First-principles data

amorphous Si0.8Sm0.2O1.9 on 4H-SiC
functional: r2SCAN with hybrid band edges
remark: a learned potential made the glass; 4f levels left out
hole barrier: 2.708 eV

Ru3Fe on amorphous Al2O3
functional: r2SCAN with HSE06 band edges
remark: a learned potential made the glass; doubtful
hole barrier: 3.91 eV

amorphous Be0.7Hf0.3O1.3 on GaN
functional: r2SCAN with hybrid band edges
remark: a learned potential made the glass
hole barrier: 1.509 eV

interface between a-Ge0.6Al0.4O1.31N0.33 and 4H-SiC
functional: r2SCAN with hybrid band edges
remark: a learned potential made the glass
hole barrier: 2.099 eV

interface between CaTa and a-SiO2
functional: r2SCAN with HSE06 band edges
remark: a learned potential made the glass; doubtful
hole barrier: 6.272 eV

β-Ga2O3(100) with a Ca2N overlayer
functional: r2SCAN with HSE06 band edges
remark: this method failed its lab check
hole barrier: 4.16 eV

Zr3Pt on amorphous SiO2
functional: r2SCAN with HSE06 band edges
remark: a learned potential made the glass; doubtful
hole barrier: 5.56 eV

interface between Pb3Ti and a-ZrO2
functional: r2SCAN with HSE06 band edges
remark: a learned potential made the glass; doubtful
hole barrier: 4.067 eV

interface between a-Hf0.5Ti0.5O1.45N0.36 and GaN
functional: r2SCAN with hybrid band edges
remark: a learned potential made the glass
hole barrier: 0.034 eV

crystalline Ti3ZrN4 on amorphous HfO2
functional: r2SCAN with HSE06 band edges
remark: a learned potential made the glass; doubtful
hole barrier: 4.502 eV

interface between CoPt and a-Al2O3
functional: r2SCAN with HSE06 band edges
remark: a learned potential made the glass; doubtful
hole barrier: 3.37 eV

TiN(100)/1L BiOI
functional: r2SCAN+rVV10 with HSE06 band edges
remark: this method failed a lab check: a barrier's change between two contacts, against spectra
hole barrier: 2.844 eV

interface between a-Si0.5Y0.5O1.07N0.46 and GaN
functional: r2SCAN with hybrid band edges
remark: a learned potential made the glass
hole barrier: 0.078 eV

interface between crystalline Hf3W and a-Al2O3, with 7 O/nm² at the interface
functional: r2SCAN with HSE06 band edges
remark: a learned potential made the glass; doubtful
hole barrier: 5.279 eV

crystalline Ir on amorphous HfO2
functional: r2SCAN with HSE06 band edges
remark: a learned potential made the glass; doubtful
hole barrier: 2.796 eV

interface between PdSb and a-HfO2
functional: r2SCAN with HSE06 band edges
remark: a learned potential made the glass; doubtful
hole barrier: 3.137 eV

AlHf on amorphous HfO2
functional: r2SCAN with HSE06 band edges
remark: a learned potential made the glass; doubtful
hole barrier: 4.311 eV

NiSi2(110)/1L PbI2
functional: r2SCAN+rVV10 with HSE06 band edges
remark: this method failed a lab check: a barrier's change between two contacts, against spectra
hole barrier: 2.286 eV